Simulation summary

wurtzite MgSe (space group P63mc), F on Se's site by HSE06 hybrid DFT => (0/+) defect level above the top of the valence band 2.98 eV, (0/+) defect level below the bottom of the conduction band 0.70 eV, (-/0) defect level above the top of the valence band 3.22 eV, (-/0) defect level below the bottom of the conduction band 0.47 eV
Sb3AsSe5S (space group P3m1), (0001) surface by r2SCAN+rVV10 => surface energy σ 0.1 J m-2
KNa2UF6 (space group R3, no. 146) by r2SCAN+U => nearest-neighbour Na–F distance 2.23 angstrom, nearest-neighbour U–F distance 2.34 angstrom, nearest-neighbour K–F distance 2.62 angstrom
MgIrCoAl(110) surface (space group F-43m, no. 216), t_film = 16.8 Å by GGA-PBEsol => mean distance to the closest neighbouring atom 2.535 angstrom, extent of the slab's atomic coordinates along the surface normal 15.52 angstrom, minimum interatomic distance 2.456 angstrom
TlNiRhCl6 (space group P312, no. 149) by r2SCAN+U+rVV10 => nearest-neighbour Rh–Cl distance 2.35 angstrom, nearest-neighbour Ni–Cl distance 2.40 angstrom, nearest-neighbour Tl–Cl distance 3.13 angstrom
PtTiCu2 (space group Cmmm, no. 65) by EAM (force field) (remark: doubtful: it relaxed to a cell whose proportions differ from the given one's by over 8%) => polycrystalline shear modulus in the Voigt-Reuss-Hill approximation 46.25 GPa, E_VRH 125.9 GPa, Poisson's ratio from the Hill-averaged bulk and shear moduli 0.361, polycrystalline longitudinal sound velocity 4.311 km s⁻¹, transverse sound velocity vt of the polycrystalline aggregate 2.012 km s⁻¹, Debye temperature from elastic constants 283.6 K
nickel antimonide sulfide (space group Pmn2_1, no. 31) by r2SCAN meta-GGA => paramagnetic Curie–Weiss temperature 131 K
MnZn2Al (space group P4/mmm) by r2SCAN meta-GGA => PDOS(EF) of manganese 3d orbitals per eV per atom of Mn 0.57, PDOS(EF) of zinc 3d orbitals per eV per atom of Zn 0.009, PDOS(EF) of aluminum 3p orbitals per eV per atom of Al 0.25
Lu2MnCo2 (space group Immm, no. 71) by r2SCAN meta-GGA => net magnetization 0.9 μB per atom
Cs2NaRuCl6 (space group P-3m1, no. 164), 99Ru Mössbauer spectrum by r2SCAN+rVV10 => Ru Mössbauer isomer shift with respect to ruthenium metal -0.66 mm/s, eQV_zz(Ru) 1.35 mm/s, main component Vzz of the EFG tensor at Ru 17.4 ×10²¹ V/m², (Vxx − Vyy)/Vzz at the Ru site 0.69
Y3ScC2S2 (space group P3m1, no. 156) by r2SCAN meta-GGA => shear elastic modulus 79.2 GPa, modulus of elasticity 193 GPa, Poisson's ratio (μ) 0.22, ρ_calc 4.55 g/cm3, bulk modulus (K) 115 GPa, AU 0.07
monoclinic celsian barium aluminum silicate by r2SCAN meta-GGA => m* of holes at 10° from the a-axis 16 mₑ, mh at 10° to the (001) plane normal 48 mₑ